Computed values

We ran DFT-r2SCAN on CuZn2Ga in Pmmn, #59 and found that its interband ε2 (0.5 eV) is 96, its interband ε2 (0.75 eV) is 61, its interband ε2 (1 eV) is 44, its interband ε2 (1.25 eV) is 39, its interband ε2 (1.5 eV) is 35 and its interband ε2 (2 eV) is 36.
When LaHAt2 in P63/mmc, #194 is calculated with r2SCAN+rVV10, the energy above hull is 0.0 meV/atom, the density is 7.37 g/cm³ and the formation energy with spin-orbit coupling is -1.225 eV/atom.
We ran r2SCAN+rVV10 on amorphous Si-B-O-N (cation ratio Si:B = 80:20, N/(N+O) = 0.3) (remark: a learned potential made the glass) and found that its harmonic heat capacity (500 K) is 1.00 J/(g K) and its harmonic heat capacity (600 K) is 1.08 J/(g K).
We ran r2SCAN+rVV10 on K4NaI5 in R-3m and found that its energy above hull is 6 meV/atom, its cohesive energy is 2.85 eV/atom, its density is 3.31 g/cm³ and its formation energy with spin-orbit coupling is -1.628 eV/atom.
We ran DFT-r2SCAN on Ni6Sb2P in P-62m, #189 and found that its states at Fermi level with spin-orbit coupling is 0.67 per eV per atom.
When Li8Nd7Ge10 in Cmmm is calculated with DFT-r2SCAN, the reflectance (450 nm) is 46 %, the reflectance (550 nm) is 47 %, the reflectance (633 nm) is 47 % and the reflectance (650 nm) is 46 %.
When Ca3Cd2Ga in P-3m1, #164 is calculated with DFT-r2SCAN, the electrons per atom (filled shells, Cd 4d) is 10, the band centre from the Fermi level (filled shells, Cd 4d) is -9.07 eV, the electrons per atom (filled shells, Ga 4s) is 1.7, the band centre from the Fermi level (filled shells, Ga 4s) is -5.72 eV, the electrons per atom (filled shells, Ga 4p) is 3.5 and the band centre from the Fermi level (filled shells, Ga 4p) is -1.26 eV.
We ran r2SCAN+rVV10 on tetragonal InGaSb2 (100) [zincblende (110)] grown on cubic HgF2 (110) and found that its work of separation is 1.71 J/m², its shortest distance across is 1.80 Å and its interface dipole is -0.83 eV.
We ran DFT-r2SCAN on ScZrIrPd in F-43m and found that its plasma frequency is 4.75 eV, its rms Fermi velocity is 5.06 ×10⁵ m/s and its resistivity times mean free path is 11.7 ×10⁻¹⁶ Ω m².
When Y3RuO6 in R-3, #148 is calculated with r2SCAN shifted to the HSE06 gap, the refractive index at 589 nm (across c) is 2.29 and the refractive index at 589 nm (along c) is 2.14.
When Ti3WIr2 in P4/mmm is calculated with DFT-r2SCAN, the volume is 15.2 Å³/atom.
We ran DFT-r2SCAN on PdSe2F in C2221, #20 (uniaxial strain ε = +1% along [100]) and found that its lattice constant a is 6.623 Å, its lattice constant b is 7.822 Å, its lattice constant c is 5.911 Å, its density is 6.147 g/cm³, its mean distance to the nearest neighbour is 2.228 Å and its shortest distance from Se to its first shell of neighbours is 2.264 Å.
We ran DFT-r2SCAN on Mg7Zn in P-6m2 (-1% uniaxial strain along [1-100]) (remark: doubtful) and found that its density of states within about 0.2 eV of the Fermi level is 0.287 states/eV per atom.
We ran r2SCAN+rVV10 on Fm-3m TaN(100) on P-3m1 BaMg2As2(10-11) (remark: this method failed a lab check: work of separation) and found that its work of separation is 0.95 J/m².
When PdTe2 in P-3m1 (-2% uniaxial strain along [11-20]) is calculated with DFT-r2SCAN, the lowest optical phonon at the zone centre (negative if imaginary) is 77.03 cm⁻¹.
We ran DFT-r2SCAN on Y2Ni2Cu in Immm, #71 and found that its absorption of a small sphere in water (400 to 700 nm) is 15 μm²/μm³ and its absorption of a small sphere in water (700 to 1350 nm) is 5.8 μm²/μm³.
When Ti2Ta3Ge3 in P63/mcm, #193 is calculated with DFT-r2SCAN, the quadrupole coupling size (Ta) is 286 MHz, the highest NQR line (Ta) is 60.0 MHz, the field gradient Vzz (Ge) is 10.3 ×10²¹ V/m², the field gradient's asymmetry (Ge) is 0.98, the quadrupole coupling size (Ge) is 48.9 MHz and the highest NQR line (Ge) is 7.49 MHz.
When Sr2Ag3In6 in P-62m is calculated with DFT-r2SCAN, the states at the Fermi level per eV per atom of its element (Sr 4d) is 0.34, the states at the Fermi level per eV per atom of its element (Ag 4d) is 0.039, the states at the Fermi level per eV per atom of its element (In 5s) is 0.056 and the states at the Fermi level per eV per atom of its element (In 5p) is 0.38.
When MnRh2Ir5 in I4/mmm, #139 is calculated with DFT-HSE06, the theoretical band gap is 0.00 eV.
When Be2ZnAs2 in P3m1 is calculated with DFT (LDA), the theoretical band gap is 0.00 eV.
We ran r2SCAN+U+rVV10 on Co2InBr8 in C2/m, #12 and found that its energy of formation is -0.62 eV/atom.
We ran r2SCAN+rVV10 on In(101) on C-ended WC(0001) (tungsten carbide structure) and found that its work of separation is 2.89 J/m², its work of adhesion (at most twice the metal's surface energy) is 1.03 J/m², its contact angle is 0 degrees and its spacing is 1.68 Å.
When Rb3KCu2P2 in Pm, #6 is calculated with r2SCAN+rVV10, the electron density of states mass is 0.47 m_e, the effective density of conduction states at 300 K is 8.1e+18 per cm³, the distance to the next conduction band is 0.36 eV, the hole mass is 3.3 m_e, the hole density of states mass is 2.9 m_e and the effective density of valence states at 300 K is 1.3e+20 per cm³.
We ran DFT-r2SCAN on MgNi6Ge6 in P6/mmm and found that its volume is 13.2 Å³/atom.